First-principles data

Calculations on the (001) face of tetragonal thorium cobalt gallium germanide (ThCo<sub>2</sub>GaGe) in #107 with RPBE yield a H adsorption energy (RPBE) of -0.36 eV.
With RPBE, we obtain for the (010) surface of Tb2Ni2Cd in Cmmm a H adsorption energy (RPBE) of -0.62 eV, a CH<sub>3</sub> adsorption energy (RPBE) of 0.51 eV and a RPBE adsorption energy of H relative to that of CH<sub>3</sub> of -1.13 eV.
Calculations on the (001) face of tetragonal thorium osmium silicide (ThOsSi) in #129 with RPBE yield a H adsorption energy (RPBE) of -0.23 eV.
Calculations on the (110) surface of TiMoAs2 in Pmc21 with RPBE yield a H adsorption energy (RPBE) of -0.28 eV.
With RPBE, we obtain for the (110) face of tetragonal hafnium titanium telluride (HfTi<sub>4</sub>Te<sub>4</sub>) in #87 a H adsorption energy (RPBE) of -0.23 eV.
With RPBE, we obtain for the (11-21) surface of Th3RhIr2Sn3 in P-62m a H adsorption energy (RPBE) of -0.47 eV.
With RPBE, we obtain for the (110) face of orthorhombic intermetallic RhGa<sub>3</sub> in #63 a H adsorption energy (RPBE) of 0.01 eV, an O adsorption energy (RPBE) of 0.39 eV and a ΔE_H* − ΔE_O* (RPBE) of -0.38 eV.
Calculations on the (010) face of orthorhombic iron aluminum silicide (Fe<sub>5</sub>AlSi<sub>4</sub>) in #71 with RPBE yield a H adsorption energy (RPBE) of -0.11 eV, a CH<sub>3</sub> adsorption energy (RPBE) of 1.02 eV and a RPBE adsorption energy of H relative to that of CH<sub>3</sub> of -1.13 eV.
With RPBE, we obtain for the (001) surface of Cu3Ga in Pmmn (remark: relaxed again to a volume 8% larger than its try's) a H adsorption energy (RPBE) of -0.05 eV, a CH<sub>3</sub> adsorption energy (RPBE) of 1.11 eV and a RPBE adsorption energy of H relative to that of CH<sub>3</sub> of -1.16 eV.
Calculations on the (101) face of orthorhombic intermetallic TmRhAl in #62 with RPBE yield a H adsorption energy (RPBE) of -0.38 eV, a CH<sub>3</sub> adsorption energy (RPBE) of 0.59 eV and a RPBE adsorption energy of H relative to that of CH<sub>3</sub> of -0.97 eV.
Calculations on the (11-21) surface of ErPtIn in P-62m with RPBE yield a H adsorption energy (RPBE) of -0.34 eV, a CH<sub>3</sub> adsorption energy (RPBE) of 0.71 eV and a RPBE adsorption energy of H relative to that of CH<sub>3</sub> of -1.06 eV.